1. AgAl3As2Te2 (space group P-4m2): HSEsol conventional cell volume (Z = 1) 207.7 Å³, volume per atom 25.96 Å³
2. β-Sn (space group I41/amd): DFT (r2SCAN) cell volume 110.2 Å³, number of atoms in the cell 4
3. Hf2Ta6N9 (space group Amm2): DFT (r2SCAN) cell volume (34 atoms) 416.8 Å³, volume per atom 12.26 Å³
4. ScInAl2O6 (space group R3): MACE-MPA-0 (machine-learned potential) cell volume V (hexagonal axes, Z = 3) 316.4 Å³, volume per atom 10.55 Å³
5. RuNi3Si2 (space group P-3m1): DFT-PBE cell volume V (Z = 1) 69.32 Å³
6. Li3Mg2SbTe2 (space group P3m1): DFT (r2SCAN) unit-cell volume 212.2 Å³, number of atoms in the cell 8
7. InAlP2 (space group I-42d): DFT-PBEsol conventional cell volume 363.5 Å³, number of formula units Z 4
8. CaLa2Ga3 (space group P4/mmm): DFT-PBEsol cell volume 149.1 Å³, number of formula units Z 1
9. CaY5Mg6 (space group Immm): DFT (r2SCAN) unit cell volume 678.7 Å³, number of formula units Z 2
10. TiSi2O6 (space group C2): PET-MAD-S 1.6 (machine-learned potential) conventional cell volume (18 atoms) 259.9 Å³
11. Mg2CdHgTe4 (space group Pm): PBEsol+D3(BJ) volume of the unit cell 250.8 Å³, number of atoms in the cell 8
12. SrYNI2 (space group C2/m): r2SCAN+rVV10 unit cell volume (Z = 4) 606.6 Å³, volume per atom 30.33 Å³
13. ZnS (space group P6222): HSE06+D3(BJ) unit cell volume 103.6 Å³, number of atoms in the cell 6
14. HfNb6C2N5 (space group Imm2): SevenNet-0 (machine-learned potential) cell volume V (28 atoms) 317.2 Å³, volume per atom 11.33 Å³
15. Ca3GeSe4 (space group Pmn21): r2SCAN+rVV10 unit-cell volume (Z = 2) 402.4 Å³
16. AgInTe2 (space group P-3m1): DFT (r2SCAN) cell volume V 110.6 Å³, number of formula units Z 1
17. BaSrTe2O8 (space group R-3): DFT-PBEsol cell volume (hexagonal axes) 602.9 Å³, number of formula units Z 3
18. Ge2STe (space group Pmn21): rVV10 unit cell volume 210.0 Å³, number of atoms in the cell 8, volume per atom 26.26 Å³
19. ZrNbSiGe (space group Pmm2): PET-OMat-S (machine-learned potential) unit cell volume 141.9 Å³, number of atoms in the cell 8
20. Rb2NaLiSe2 (space group P-4m2): DFT (LDA) cell volume V 160.3 Å³, number of formula units Z 1, volume per atom 26.71 Å³
21. HfSiO4 (space group P-3m1): SevenNet-l3i5 (machine-learned potential) unit cell volume 270.5 Å³, number of formula units Z 2
22. Nb6AlIn (space group Pm-3): MACE-MPA-0 (machine-learned potential) unit cell volume (8 atoms) 146.5 Å³
23. HfSiGe2O8 (space group Pmmm): r2SCAN+rVV10 conventional cell volume 117.6 Å³, number of atoms in the cell 12
24. rock-salt AgF (space group Fm-3m): r2SCAN+rVV10 unit cell volume (8 atoms) 116.6 Å³
25. In3PAsSb (space group Imm2): PET-MAD-S 1.6+D3(BJ) (machine-learned potential) cell volume V 348.8 Å³, number of atoms in the cell 12, volume per atom 29.07 Å³
26. MgSb2 (space group Amm2): DFT-PBEsol conventional cell volume (12 atoms) 308.6 Å³
27. SnSi4 (space group C2/m): PET-OMAD-S (machine-learned potential) cell volume V 449.4 Å³, number of atoms in the cell 20
28. LaHfAu2Ga2 (space group P-6m2): DFT-PBEsol conventional cell volume (6 atoms) 121.8 Å³, volume per atom 20.30 Å³
29. AuIn2 (space group Fm-3m): DFT-PBEsol unit cell volume 279.0 Å³, number of formula units Z 4
30. Na3Li3Ge2 (space group P63/mcm): DFT (r2SCAN) cell volume V 325.3 Å³, number of formula units Z 2
31. IrCo2CuGa4 (space group R-3m): HSE12s (remark: doubtful: a missing or small moment may come from starting with too little spin, or none) volume of the unit cell (hexagonal axes, 24 atoms) 299.2 Å³
32. Mg3CdS4 (space group Cmmm): DFT-PBEsol unit cell volume (16 atoms) 288.9 Å³